SrAg2V4O12 in P4/nbm, Sr 3d core level, reference: strontium, in space group 225 | r2SCAN meta-GGA | binding energy from the valence band top 131.42 eV | binding energy shift -2.78 eV | initial state part of the shift -4.56 eV | screening part of the shift 1.78 eV
Cu2CdTiTe4 in P-42m, temperature: 600, bands: hse06, carriers: holes, doping: 19 | AMSET without the carriers' screening of phonons (r2SCAN's bands fitted to HSE06's, with spin-orbit coupling) | mobility of holes at 600 K by AMSET 28 cm²/(V s) | mobility of holes at 600 K by AMSET along the second-best axis 41 cm²/(V s) | share of polar phonons in the pure crystal's scattering of holes at 600 K 92 % | rate at which polar phonons scatter holes in the pure crystal at 600 K 114.4 per ps | mobility with 10¹⁹ holes per cm³ at 600 K by AMSET 25 cm²/(V s) | conductivity with 10¹⁹ holes per cm³ at 600 K by AMSET 39 S/cm
Cr(110) bonded to LaScO3(001) | r2SCAN+rVV10 (remark: this method failed a lab check: a work of adhesion's change between two substrates) | work of separation 2.06 J/m² | work of adhesion (at most twice the metal's surface energy) 2.06 J/m² | contact angle 110 degrees
GaAl2As2Sb in I-4m2 | r2SCAN meta-GGA | lattice constant a 4.132 Å | lattice constant c 17.55 Å | density 4.382 g/cm³ | mean distance to the nearest neighbour 2.508 Å